Q: What does r2SCAN give for Ti(PO4)F (#15)?
A: The bulk elastic modulus is 73 GPa.

Q: What does DD-RSH-CAM with spin-orbit coupling give for Na5AsS4Br2 (Amm2)?
A: The calculated E_gap is 4.82 eV.

Q: What does TASK give for LaY4AlO9 (#8) (remark: doubtful)?
A: The hole eff. mass (directional harmonic avg.) is 2.061 mₑ.

Task: estimate the r2SCAN result for ScTiSnC (#164).
Answer: N(EF) 0.53 per eV per atom

Q: What does r2SCAN give for Ti8Zn (#139)?
A: The NN Ti–Ti separation is 2.86 Å and the dNN(Ti–Zn) is 2.87 Å.

Q: What does r2SCAN+rVV10 give for Tl2AgICl6 (#12)?
A: The energy above hull (E_hull) is 93 meV/atom, the cohesive energy Ec is 2.46 eV per atom, the mass density is 4.62 g/cm^3 and the formation enthalpy with spin-orbit coupling is -0.704 eV per atom.

Task: estimate the r2SCAN+rVV10 result for VSe3 (P21/m).
Answer: average phonon frequency ⟨ω⟩ 169 1/cm, Debye temp. (from avg. phonon frequency) 324 K, maximum phonon gap width Δω_max 20 1/cm, zero-point vibrational energy 31.4 meV/atom and isochoric specific heat capacity (298 K) 0.324 kJ/(kg K)

Task: estimate the PBEsol result for a phosphorus dopant on a germanium site (P_Ge) (site 2 of 7) in SnGe11 (#146) (1/44 substitution).
Answer: near-Fermi-level density of states (DOS, window half-width ≈ 0.4 eV) 0.169 states/eV per atom

Q: What does r2SCAN give for La2Au4Zn5 (#69)?
A: The spectral extent of optical hyperbolicity is 0.00 eV and the ⟨ε2^inter⟩ (800–2500 nm) is 45.

Task: estimate the r2SCAN result for Li2CoGeS4 (#7).
Answer: net magnetization 0.00 Bohr magnetons per atom

Task: estimate the r2SCAN+rVV10 and r2SCAN result for Sr2CaSb2 (#164).
Answer: electron Fröhlich coupling constant 0.929, electron polaron stabilization energy 19 meV, electron polaron mass 0.48 mₑ, dimensionless Fröhlich hole–phonon coupling constant 0.972, hole polaron binding energy 20 meV and m_pol (holes) 0.42 mₑ

Q: What does r2SCAN give for BaZr2GeO (#129)?
A: The bulk elastic modulus is 84 GPa.

Task: estimate the r2SCAN result for YMnAl2 (#63).
Answer: (ρλ)_max (worst transport axis) 23.6 ×10⁻¹⁶ Ω m² and degree of transport spin polarisation -3 %

Q: What does WC give for Cs2LiNF6 (Fm-3m) (at 6 GPa) (remark: doubtful)?
A: The hole eff. mass (directional harmonic avg.) is 2.704 mₑ.

Task: estimate the r2SCAN result for Mg6PtAg2 (P-3m1).
Answer: N(EF) 0.30 per eV per atom

Q: What does PBEsol give for Ca2Ta3O8 (#12)?
A: The atomic volume is 13.1 Å^3/atom.

Q: What does r2SCAN+rVV10 give for the (112) Mn4PdPt3 surface (#139)?
A: The WF is 4.45 eV.

Q: What does r2SCAN give for Cu as a dilute alloying solute in Ti8C3N4 (#166)?
A: The relaxation volume of the Cu solute is 9.2 Å^3 and the enthalpy of solution at saturation relative to that from the pure element is 0.00 eV.

Q: What does r2SCAN+rVV10 give for Rb4H2ClF (#10)?
A: The energy separation between the two highest valence bands is 0.43 eV.

Q: What does r2SCAN give for TaW2Mo (#47)?
A: The interband contribution to ε2 at 3 eV is 22 and the interband contribution to ε2 at 5 eV is 21.

Q: What does r2SCAN give for CaSbF5 (#9)?
A: The b-axis electron effective mass is 0.84 mₑ, the electron m* at 6° relative to the c axis is 1.1 mₑ and the mn* at 6° to the bc-plane normal is 1.6 mₑ.

Q: What does r2SCAN+U give for PbCrPuO6 (#163)?
A: The magnitude of ms(Cr) with SOC is 2.30 μ_B, the magnitude of ms(Pu) with SOC is 1.45 μ_B and the net spin magnetic moment including spin–orbit interaction is 3.94 μB per formula unit.

Q: What does r2SCAN give for LiAgCuMg4In2AlS10 (#4)?
A: The formation energy from the elements is -1.20 eV per atom.

Task: estimate the HSE06 + spin-orbit coupling result for positive charge carriers (holes) in GeSi3 (#115).
Answer: thermoelectric power at 300 K and a carrier density of 1e+18 cm⁻³ 454 μV/K, thermoelectric power at 300 K and a carrier density of 1e+19 cm⁻³ 266 μV/K, thermoelectric power at 300 K and a carrier density of 1e+20 cm⁻³ 120 μV/K and thermoelectric power at 300 K and a carrier density of 1e+21 cm⁻³ 32 μV/K